Simulation summary

According to HSE06 hybrid DFT, Rb₃TaO₄ in #62 has a magnetic moment per formula unit of 0.00 μB.
According to DFT (PBEsol), Ti₂TcAl in #51 has a magnetic moment per formula unit of 0.00 μB.
At the DFT (PBE) level, LaNiIn₃ in #221 shows a magnetic moment per formula unit of 0.00 μB.
According to r2SCAN+U, Cs₃CoO₃(O₂) in #2 has a magnetic moment per formula unit of 0.00 μB.
At the optB86b-vdW level, FeB-type MnB in #62 shows a magnetic moment per formula unit of 1.8 μB.
According to r2SCAN+rVV10, FeCo₄Pd₃Pt₃Cu in #6 (remark: another spin order may be lower) has a magnetic moment per formula unit of 13.72 μB.
At the r2SCAN meta-GGA level, LiCaBi in #216 shows a magnetic moment per formula unit of 0.00 μB.
At the r2SCAN+rVV10 level, tetragonal Mn₂B shows a magnetic moment per formula unit of 0.07 μB.
According to rVV10, MoVS₃Te in #156 (remark: another spin order may be lower) has a magnetic moment per formula unit of 0.80 μB.
According to r2SCAN+U, SrTi₃(BO₃)₄ in #5 has a magnetic moment per formula unit of 0.00 μB.
According to DFT (PBEsol), CoCu4 in C2/m (remark: another spin order may be lower) has a magnetic moment per formula unit of 1.49 μB.
At the HSE06 hybrid DFT level, KCuZrS₃ in #63 shows a magnetic moment per formula unit of 0.00 μB.
According to r2SCAN+rVV10, CsK₂PdF₅ in #127 has a magnetic moment per formula unit of 0.00 μB.
At the r2SCAN+rVV10 level, In₃P₂ in #166 shows a magnetic moment per formula unit of 0.00 μB.
At the r2SCAN meta-GGA level, RbAl(SeO3)2 in R-3m shows a magnetic moment per formula unit of 0.00 μB.
According to optB86b-vdW, Sb(NH₃)Cl₅ in #8 has a magnetic moment per formula unit of 0.00 μB.